At the DFT-HSE06 level, a La antisite on the Nb site in scheelite LaNbO$_{4}$ shows a (2-/0) thermodynamic transition level above the valence band edge of 1.43 eV and a (2-/0) thermodynamic transition level below the conduction band edge of 4.34 eV.

At the r2SCAN+rVV10 level, AgSe2 in C2/m shows an average atomic basin volume of silver from Bader analysis of 18.2 Å³ and an average atomic basin volume of selenium from Bader analysis of 25.6 Å³.

At the vdW-DF-cx level, InGa3BSb5 in R3m (remark: doubtful: it includes the strain energy of another functional's geometry) shows an E$_{f}$ of 0.1 eV per atom.

According to HSE06+D3(BJ), C$_{10}$F$_{4}$N$_{4}$S$_{4}$ in P2$_{1}$/c (lattice fixed to that of C$_{10}$H$_{4}$N$_{4}$S$_{4}$) has a theoretical VBM–CBM gap of 2.1 eV.

At the r2SCAN+rVV10 level, AgCuIn2Se4 in I-42m shows a mean on-site force constant Φ$_{ii}$ of Ag of 54 N/m, a mean on-site force constant Φ$_{ii}$ of Cu of 66 N/m, a mean on-site force constant Φ$_{ii}$ of In of 130 N/m and a mean on-site force constant Φ$_{ii}$ of Se of 126 N/m.

At the DFT-r2SCAN level, Y$_{2}$Rh$_{2}$ZnAl in Ibam shows a shortest Rh–Al distance of 2.53 Å, a shortest Rh–Zn distance of 2.65 Å and a shortest Y–Rh distance of 2.91 Å.

According to r2SCAN+rVV10 with HSE06 band edges, the Te vacancy in BaCuScTe$_{2}$Se in Cmcm (at the allowed chemical potentials that minimize its formation energy) (remark: further charges may be stable) has a midgap formation energy of 2.71 eV.

According to r2SCAN with HSE06 band edges, Li on Ca's site in CaB4S7 in Pmn21 (remark: further charges may be stable) has a zero-phonon transition energy for electron capture by the q = 0 defect of 3.19 eV, a reorganization energy for electron capture by the q = 0 defect of 0.38 eV, a mean energy of the phonons coupled to electron capture by a center of charge 0 of 51 meV, a classical activation energy for non-radiative electron capture by a centre of charge 0 of 5.15 eV, a PL band maximum ħω_max for radiative capture of a CBM electron in charge state 0 of 2.81 eV and an emission FWHM at 300 K for electron capture in charge state 0 of 0.38 eV.

At the r2SCAN+rVV10 level, BaPtTe in P$\bar{6}$m2 shows an E$_{f}$ of -1.3 eV per atom.

At the r2SCAN+rVV10 with HSE06 band edges level, the Se vacancy in rock-salt CaSe in Fm$\bar{3}$m (remark: further charges may be stable) shows a (+/2+) thermodynamic transition level above the valence band edge of 1.19 eV, a (+/2+) thermodynamic transition level below the conduction band edge of 1.77 eV, a (0/+) thermodynamic transition level above the valence band edge of 2.31 eV and a (0/+) thermodynamic transition level below the conduction band edge of 0.65 eV.

According to r2SCAN+rVV10, Ba$_{2}$TaS$_{4}$ in I4/mmm has a bulk modulus of 71 GPa.

At the DFT-r2SCAN level, Hf$_{6}$Co$_{2}$Pt in Immm shows a cell volume per atom of 19 Å^3/atom.